Calculated properties

1. TmOBr (space group R3̄m), temperature: 300: r²SCAN+rVV10 lattice thermal conductivity along [001] at room temperature obtained by solving the BTE with r2SCAN force constants 1.63 W/m·K
2. HfTe4Cl6 (space group P-1): r²SCAN+D4 magnetization M 0.00 μ_B/atom
3. Mg4Ni5Si3 (space group Amm2): DFT (r2SCAN) mass density 5.01 g/cm^3, energy above the convex hull of competing phases 22 meV atom⁻¹, cohesion energy 4.10 eV per atom, density of states at the Fermi level 0.45 per eV per atom
4. HfIr (space group F4̄3m): DFT-PBE calculated bandgap 0.00 eV
5. TiSi₂C₃ (space group I4̄m2), (001) in-plane biaxial strain of +3%, no out-of-plane cell relaxation: GLLB-SC hole eff. mass (directional harmonic avg.) 0.788 m_e
6. NaPF₆ (space group Fm3̄m), +1.5% isotropic strain within the (001) plane: HSE06@PBE calculated lowest direct band-gap energy E_dir 9.734 eV
7. Na2Li4Br3Cl3 (space group Cm): r²SCAN, for one domain at 0 K magnitude of the longitudinal piezoelectric coefficient d33 along c 89.1 pC/N
8. ScRhGeH (space group P4/nmm): DFT (r2SCAN) volume 13.4 Å³ per atom